First-principles data

formula, space group, functional, result
ScZrFe3Ru, R3m, PBEsol, compression modulus 167 GPa
Na2PtO2, P-3m1, vdW-DF, frequency of the lowest Γ-point optical mode (negative values denote imaginary frequencies) 135.8 cm-1
P-6m2 TaN (10-10) on a P-3m1 CaZn2P2 (0001) substrate, -, r2SCAN+rVV10, closest atomic contact across the interface 2.16 Å; interface dipole barrier 0.64 eV
GaIn3N4, "Cm, #8", HSE06 + SOC, "Seebeck coefficient S (undoped, DOS scattering, 600 K) -822 μV K⁻¹; Seebeck coefficient S (undoped, DOS scattering, 900 K) -528 μV K⁻¹"